First-principles data

crystal, symmetry, system, method, remark, result
MgV2ZrO6, R3, -, vdW-DF-cx, -, maximum local spin moment 1.832 Bohr magnetons
GdScO3, Pnma, "-3% strain along [001], no Poisson relaxation", PBEsol, -, maximum local spin moment 6.840 Bohr magnetons; uniaxial stress σ (positive in tension) -8.894 GPa
Np2NSb, R-3m, "(11-20) surface, 8.3 Å film", PBEsol, doubtful: the result may have an error that comes from the set-up or the analysis, maximum local spin moment 3.072 Bohr magnetons
LiOsF6, R-3, -, HSE06, -, maximum local spin moment 1.725 Bohr magnetons
W2MoVTe8, P3m1, -, HSEsol, -, maximum local spin moment 1.396 Bohr magnetons
FeHgO, C2/m, antiferromagnetic order between adjacent (010) planes, r2SCAN-L, -, maximum local spin moment 2.893 Bohr magnetons
NbMo2CrN2, P4mm, -, HSE06, doubtful, maximum local spin moment 2.644 Bohr magnetons
Cd5Mn3Se4Te4, R3m, -, HSE06, not the ground state, maximum local spin moment 4.618 Bohr magnetons